{"formula": "CeCs3F6", "sg": "Fm-3m", "xc": "r²SCAN+U", "remark": "has imaginary modes; without LO-TO splitting", "ω_max(Γ) [cm^-1]": 472}
{"formula": "AlTi", "sg": "Fd-3m", "xc": "vdW-DF2", "remark": "without LO-TO splitting", "ω_max(Γ) [cm^-1]": 269}
{"formula": "BaMgAg2Si", "sg": "I-4m2", "xc": "GGA-PBEsol", "remark": "without LO-TO splitting", "ω_max(Γ) [cm^-1]": 230}
{"formula": "SrLa2Cr2O7", "sg": "I4/mmm", "xc": "r²SCAN+U", "remark": "without LO-TO splitting", "ω_max(Γ) [cm^-1]": 716}
{"formula": "V3Fe", "sg": "Pm-3n", "case": "-2.25% biaxial strain in the (001) plane", "xc": "r²SCAN", "remark": "without LO-TO splitting", "ω_max(Γ) [cm^-1]": 385}
{"formula": "Ba2CF2N2", "sg": "P-3m1", "xc": "PET-MAD-S 1.6 (machine-learned potential)", "remark": "without LO-TO splitting", "ω_max(Γ) [cm^-1]": 2047}
{"formula": "NbPt", "sg": "R-3m", "xc": "PET-OMAD-S (machine-learned potential)", "remark": "without LO-TO splitting", "ω_max(Γ) [cm^-1]": 172}
{"formula": "Bi2Mg2Sr", "sg": "I4/mmm", "case": "(001) plane strained biaxially by +2%", "xc": "r²SCAN", "remark": "without LO-TO splitting", "ω_max(Γ) [cm^-1]": 242}